Simulation summary

We ran HSE06 on triclinic MgV₅O₁₀ [P1, triclinic] and found that its computed band gap is 1.24 eV.

When tetragonal ZnSc₂GeN₄ [I4̄2m, tetragonal] (keeping the ZnGa₂GeN₄ lattice) is calculated with r²SCAN, the computed band gap is 3.03 eV.

We ran LDA on the (001) orthorhombic Ir₂Rh surface [Immm, orthorhombic] (thickness t = 8.1 Å) and found that its computed band gap is 0.00 eV.

When tetragonal Pd₇SnAs₂ [I4/mmm, tetragonal] is calculated with r²SCAN, the computed band gap is 0.00 eV.

We ran HSE06+D3(BJ) on rhombohedral tin disulfide [R3̄m, rhombohedral] ((0001)-plane biaxial strain: -0.8%) and found that its computed band gap is 2.26 eV. Measurements on unstrained SnS2 (phase not stated) find a band gap of 2.18 eV (bulk).

When triclinic Rb₂As₂Se₃S [P1, triclinic] is calculated with HSE06, the computed band gap is 2.25 eV.

We ran GW (G₀W₀@r2SCAN) on monoclinic SnGe₂SiO₈ [P2/m, monoclinic] and found that its computed band gap is 4.34 eV.

When tetragonal Sr₄BiAs₂ [I4̄2d, tetragonal] is calculated with HSE06, the computed band gap is 0.00 eV.

We ran HSE06 on NaFePO4 [Pnma] and found that its computed band gap is 4.07 eV.

We ran HSE06 on monoclinic NaPH₂Se₂ [C2/m, monoclinic] and found that its computed band gap is 3.07 eV.

We ran HSE06 on Cs2TlInF6 [Fm-3m] and found that its computed band gap is 5.33 eV.

When hexagonal europium perchlorate [P6₃/m, hexagonal] is calculated with HSE06, the computed band gap is 2.09 eV.

When tetragonal CsNaTe [P4/nmm, tetragonal] is calculated with HSE06, the computed band gap is 2.90 eV.

When orthorhombic ZrAu₃ [Pmmn, orthorhombic] ((010)-plane biaxial strain: +3%) is calculated with M06-SX, the computed band gap is 0.00 eV.

When cubic Sr₂ScAgO₆ [Fm3̄m, cubic] is calculated with QSGW, the computed band gap is 2.55 eV.

When monoclinic Ba₂V₃O₉ [P2₁, monoclinic] is calculated with HSE06, the computed band gap is 3.29 eV.

We ran PBEsol on tetragonal ZrNbAg₁₂Sb₂ [I4/mmm, tetragonal] (keeping the ZrNbPd₁₂Sb₂ lattice) and found that its computed band gap is 0.00 eV.

When orthorhombic SrCaAgTe₃ [Cmcm, orthorhombic] is calculated with HSE06, the computed band gap is 0.00 eV.

When rhombohedral Sr₃YFeO₆ [R3̄c, rhombohedral] is calculated with HSE06, the computed band gap is 3.42 eV.

We ran OFR2 on monoclinic Sc₂In₄Te₃S₅ [Pm, monoclinic] ([100]–[010] shear strain: +2.25%) and found that its computed band gap is 0.00 eV.

When monoclinic BaAsSe₃ [P2₁/c, monoclinic] is calculated with HSE06, the computed band gap is 2.42 eV.

When Na2TbPuTe4 [P2/m] is calculated with HSE06 (remark: 4f levels left out), the computed band gap is 1.75 eV.

We ran MS-PBEl on tetragonal TaRhPt₂ [P4/mmm, tetragonal] and found that its computed band gap is 0.00 eV.

We ran r²SCAN on tetragonal TaAu₅ [P4/mmm, tetragonal] ([100] axis strained by +1.5%, remaining dimensions unchanged) and found that its computed band gap is 0.00 eV.